Computed values

crystal & symmetry & method & remark & result \\
\hline
orthorhombic In$_2$AlIr$_3$Ru$_3$Zr$_3$ & Imm2 & MACE-MPA-0 (machine-learned potential) & - & volume of the conventional unit cell (Z = 2) 400.8 Å³ \\
Ca2YZn3 & P4/mmm & MS-B86bl & - & volume of the conventional unit cell (6 atoms) 147.3 Å³ \\
monoclinic Pd$_8$NbTi$_2$ & C2/m & r²SCAN+D3(BJ)-ATM & - & volume of the conventional unit cell 331.0 Å³; number of formula units Z 2 \\
orthorhombic Ag$_2$Cu$_3$Ru$_4$ & Imm2 & GGA-PBEsol & - & volume of the conventional unit cell 241.8 Å³; number of formula units Z 2 \\
orthorhombic dicesium oxide & Pnnm & r²SCAN & - & volume of the conventional unit cell (Z = 2) 197.0 Å³ \\
trigonal ordered Ge$_{0.625}$Si$_{0.375}$ & P3m1 & GGA-PBEsol & - & volume of the conventional unit cell (8 atoms) 172.6 Å³ \\
rhombohedral CuAu$_2$Sb$_4$ & R-3m & r²SCAN & - & volume of the conventional unit cell (hexagonal axes) 495.7 Å³; number of formula units Z 3 \\
hexagonal GaFe$_6$Mn & P-6m2 & HSE & doubtful & volume of the conventional unit cell (8 atoms) 108.0 Å³ \\
CdSiN2 & P3m1 & GGA-PBE & - & volume of the conventional unit cell 50.00 Å³; number of formula units Z 1; volume per atom 12.50 Å³ \\
orthorhombic Pd$_2$LuSi & Pnma & GGA-PBEsol & - & volume of the conventional unit cell 264.6 Å³; number of atoms in the cell 16; volume per atom 16.54 Å³ \\
orthorhombic silver sesquioxide & Fdd2 & r²SCAN & - & volume of the conventional unit cell 500.4 Å³; number of atoms in the cell 40 \\
monoclinic InGeS$_3$ & C2/m & rVV10 & - & volume of the conventional unit cell (20 atoms) 469.8 Å³ \\
hexagonal CdCaPH & P6$_3$mc & PET-OMat-S (machine-learned potential) & - & volume of the conventional unit cell 154.4 Å³; number of formula units Z 2; volume per atom 19.30 Å³ \\
tetragonal NiAlP & I4/mmm & r²SCAN+rVV10 & - & volume of the conventional unit cell (Z = 4) 156.2 Å³ \\
monoclinic InSr & C2/m & PET-OMat-S (machine-learned potential) & - & volume of the conventional unit cell 297.6 Å³; number of atoms in the cell 8 \\
monoclinic BiInSe$_2$ & Cm & r²SCAN & - & volume of the conventional unit cell (32 atoms) 916.9 Å³ \\
Li2MgZnSb2 & I-42d & optB86b-vdW & - & volume of the conventional unit cell 548.9 Å³; number of formula units Z 4; volume per atom 22.87 Å³ \\
monoclinic SnGeTe$_2$ & Pm & PET-OMat-S (machine-learned potential) & - & volume of the conventional unit cell 125.4 Å³; number of formula units Z 1; volume per atom 31.35 Å³ \\
LaPtAu2 & I4/mmm & HSE & - & volume of the conventional unit cell 164.7 Å³; number of formula units Z 2 \\
NaSbF4 & R-3m & RPBE & - & volume of the conventional unit cell (hexagonal axes) 283.1 Å³; number of atoms in the cell 18 \\
hexagonal W$_3$Mg$_2$O$_8$ & P6$_3$mc & GGA-PBEsol & doubtful: the cells may differ in a second way, such as a distortion that only some of them made, so their differences needn't come from the stated change & volume of the conventional unit cell (26 atoms) 298.8 Å³ \\
PbSnTe2 & R-3m & r²SCAN & - & volume of the conventional unit cell (hexagonal axes, 12 atoms) 403.6 Å³ \\
Cd2Nb & Fddd & GGA-PBEsol & doubtful & volume of the conventional unit cell 982.9 Å³; number of formula units Z 16; volume per atom 20.48 Å³ \\
orthorhombic Al$_2$TlIn$_2$Sb$_5$ & Imm2 & DFT-LDA & - & volume of the conventional unit cell 636.5 Å³; number of formula units Z 2 \\